Simulation summary

C15 Ni2Y | r2SCAN meta-GGA | electron-phonon coupling constant λ: 0.157 | electrons' mean free path at 300 K: 10.20 nm
B1 ScAs | DFT (PBEsol) | electron-phonon coupling constant λ: 0.118 | electrons' mean free path at 300 K: 27.67 nm
ordered W0.5Mo0.5 [P2_1/m, no. 11] | DFT (PBEsol) | electron-phonon coupling constant λ: 0.340 | electrons' mean free path at 300 K: 14.73 nm
B1 TiC | r2SCAN meta-GGA | electron-phonon coupling constant λ: 0.208 | electrons' mean free path at 300 K: 23.18 nm
rock-salt YSe [Fm-3m] | r2SCAN meta-GGA | electron-phonon coupling constant λ: 1.068 | electrons' mean free path at 300 K: 2.569 nm
B2 AgMg [Pm-3m, no. 221] | r2SCAN meta-GGA | electron-phonon coupling constant λ: 0.234 | electrons' mean free path at 300 K: 26.02 nm
CrB-type CaSi | DFT (PBEsol) | electron-phonon coupling constant λ: 0.258 | electrons' mean free path at 300 K: 8.567 nm
L12 Pt3Sn [Pm-3m], at 2 GPa | DFT (PBEsol) | electron-phonon coupling constant λ: 0.237 | electrons' mean free path at 300 K: 6.794 nm
AlB2-type ScB2 [P6/mmm], +3% shear strain between [11-20] and [0001] | DFT (PBEsol) | electron-phonon coupling constant λ: 0.305 | electrons' mean free path at 300 K: 13.66 nm
rock-salt LaS [Fm-3m] | DFT (PBEsol) | electron-phonon coupling constant λ: 0.349 | electrons' mean free path at 300 K: 8.065 nm
OsZr [Pm-3m, no. 221] | DFT (PBEsol) | electron-phonon coupling constant λ: 0.128 | electrons' mean free path at 300 K: 49.38 nm
CsCl-type YZn | r2SCAN meta-GGA | electron-phonon coupling constant λ: 0.573 | electrons' mean free path at 300 K: 3.053 nm
δ′-Al3Li [Pm-3m, no. 221] | DFT (PBEsol) | electron-phonon coupling constant λ: 0.374 | electrons' mean free path at 300 K: 17.77 nm
AuCu3-type In3Y | r2SCAN meta-GGA | electron-phonon coupling constant λ: 0.498 | electrons' mean free path at 300 K: 9.405 nm
rock-salt TiN [Fm-3m, no. 225] | DFT (PBEsol) | electron-phonon coupling constant λ: 0.671 | electrons' mean free path at 300 K: 4.355 nm
face-centered cubic Ir, 5 GPa | r2SCAN meta-GGA | electron-phonon coupling constant λ: 0.412 | electrons' mean free path at 300 K: 9.067 nm; vs experimental value: Ir (Fm-3m) at ambient pressure: electron–phonon coupling constant 0.34 (by McMillan's formula)
B2 RuSc | r2SCAN meta-GGA | electron-phonon coupling constant λ: 0.369 | electrons' mean free path at 300 K: 11.11 nm
ZrS [P4/nmm, no. 129], shear strain of +6.75% between the [100] and [001] directions | DFT (PBEsol) | electron-phonon coupling constant λ: 1.199 | electrons' mean free path at 300 K: 2.929 nm
B2 GaRu, 1.5 GPa | DFT (PBEsol) | electron-phonon coupling constant λ: 0.551 | electrons' mean free path at 300 K: 5.760 nm
RuTi [Pm-3m, no. 221], in the VRu lattice | r2SCAN meta-GGA | electron-phonon coupling constant λ: 0.130 | electrons' mean free path at 300 K: 40.74 nm
cubic LaH2, 10 GPa | DFT (PBEsol) | electron-phonon coupling constant λ: 0.217 | electrons' mean free path at 300 K: 10.65 nm
LuNi2 Laves phase [Fd-3m] | DFT (PBEsol) | electron-phonon coupling constant λ: 0.196 | electrons' mean free path at 300 K: 7.440 nm
ScAl3 [Pm-3m], on the lattice of RhAl3 | r2SCAN meta-GGA | electron-phonon coupling constant λ: 0.139 | electrons' mean free path at 300 K: 38.50 nm
Ru3Pt [Pmmm, no. 47], in the PtCu3 lattice | DFT (PBEsol) | electron-phonon coupling constant λ: 0.453 | electrons' mean free path at 300 K: 7.655 nm
D022 NbPd3 [I4/mmm], +2.4% shear strain between [001] and [110] | DFT (PBEsol) | electron-phonon coupling constant λ: 0.234 | electrons' mean free path at 300 K: 12.04 nm
CrB-type VB [Cmcm] | DFT (PBEsol) | electron-phonon coupling constant λ: 0.186 | electrons' mean free path at 300 K: 15.37 nm
NiB [Cmcm, no. 63], -2.4% (100) biaxial strain, out-of-plane dimension fixed | DFT (PBEsol) | electron-phonon coupling constant λ: 0.182 | electrons' mean free path at 300 K: 14.97 nm
body-centered cubic Ba, 3 GPa | DFT (PBEsol) (remark: doubtful) | electron-phonon coupling constant λ: 0.546
Li [Im-3m], at 1 GPa | r2SCAN meta-GGA | electron-phonon coupling constant λ: 0.480 | electrons' mean free path at 300 K: 12.45 nm; vs experimental value: Li (phase not stated) at ambient pressure: electron–phonon coupling constant 0.25 (point-contact (transport-like) lambda, free-electron model, point-contact spectroscopy)
Ta3TiC4 [Pm-3m] | DFT (PBEsol) | electron-phonon coupling constant λ: 0.612 | electrons' mean free path at 300 K: 5.595 nm
Ta [Im-3m] | r2SCAN meta-GGA | electron-phonon coupling constant λ: 1.022 | electrons' mean free path at 300 K: 3.338 nm; vs experimental value: electron–phonon coupling constant 0.73 (tunnelling)